LaO(O2) [Cmcm]
functional: r2SCAN
unit-cell volume (Z = 4): 215.4 Å³

CuRhF6 [No. 148]
functional: r2SCAN
conventional cell volume (hexagonal axes): 274.6 Å³
number of formula units Z: 3

Ca3Ir(CN)3 [No. 176]
functional: r2SCAN
cell volume V (20 atoms): 321.8 Å³

CdZnO2 [No. 115]
functional: r2SCAN+rVV10
conventional cell volume: 55.32 Å³
number of formula units Z: 1
volume per atom: 13.83 Å³

Ti4CdSiC2 [No. 187]
functional: r2SCAN
unit cell volume: 111.0 Å³
number of atoms in the cell: 8

delta-tungsten mononitride
functional: PW91
cell volume (Z = 1): 20.72 Å³
volume per atom: 10.36 Å³

HgZn4Te5 [No. 82]
functional: Stillinger-Weber (force field)
conventional cell volume: 587.3 Å³
number of formula units Z: 2
volume per atom: 29.36 Å³

Au20Te3S7 [No. 1]
functional: HSEsol
unit cell volume: 792.6 Å³
number of formula units Z: 1

La36W5O66(SO6) [No. 2]
functional: r2SCAN
volume of the unit cell: 1815 Å³
number of formula units Z: 1

CoAuO2 [No. 166]
functional: PBEsol
cell volume V (hexagonal axes, 12 atoms): 129.4 Å³

Li2ZrSe3 [No. 12]
functional: PET-OMAD-S (machine-learned potential)
cell volume (Z = 4): 478.6 Å³

Ag2Cu3 [No. 166]
functional: r2SCAN
cell volume V (hexagonal axes, 15 atoms): 209.7 Å³
volume per atom: 13.98 Å³

BiMg16As7N24 [No. 6]
functional: r2SCANh
unit cell volume: 584.2 Å³
number of formula units Z: 1

Sr3AgGa [Cmcm]
functional: r2SCAN+rVV10
cell volume V: 672.8 Å³
number of atoms in the cell: 20

Pd5Sn2 [No. 72]
functional: r2SCAN
cell volume: 469.6 Å³
number of formula units Z: 4

ordered Mg0.375Zn0.625O [No. 6]
functional: PBE
volume of the unit cell (16 atoms): 196.4 Å³

As3O4I [No. 123]
functional: LDA
volume of the unit cell: 115.5 Å³
number of formula units Z: 1
volume per atom: 14.43 Å³

V12O13 [P-1]
functional: HSE06
cell volume V (Z = 1): 251.8 Å³
volume per atom: 10.07 Å³

Sr3Mn2O6(O2) [No. 8]
functional: r2SCAN+U
unit cell volume: 321.9 Å³
number of atoms in the cell: 26

LaY2Mg [No. 71]
functional: r2SCAN
unit-cell volume (8 atoms): 257.4 Å³

Re2WMoO12 [P4mm]
functional: CHGNet 0.3.0 (machine-learned potential)
cell volume V: 224.4 Å³
number of formula units Z: 1

Li2CaTiO4 [No. 121]
functional: r2SCAN
cell volume V (Z = 2): 177.6 Å³

6H-cadmium iodide [No. 156]
functional: rVV10
unit cell volume (Z = 3): 329.0 Å³

ordered Sc2Se1.5S0.5Te [No. 5]
functional: PET-MAD-S 1.6+D3(BJ) (machine-learned potential)
conventional cell volume: 519.6 Å³
number of atoms in the cell: 20